With G0W0@HSE06 with spin-orbit coupling, we obtain for CdPo (Pnnm) (start: HSE06) a class margin from G₀W₀ quasiparticle energies of 0.12 eV and an E_inv (G0W0, negative for inverted bands) of -0.12 eV.